Compound; Space group; Case; Functional; Fermi surface complexity factor at an electron concentration of 10²¹ cm⁻³ and 600 K; Ratio of the maximum n-type power factor along the best axis to the worst-axis power factor at the same carrier concentration and 600 K; Complexity factor N_v*K* for p-type doping of 10²¹ carriers/cm³ at 600 K; Best-to-worst-axis S²σ ratio at 600 K, at the hole concentration that maximizes the best-axis S²σ
orthorhombic CsZnTiOF5; No. 74; temperature: 600, doping: 21; r2SCAN; 2.9; 511.3; 2.2; 32.0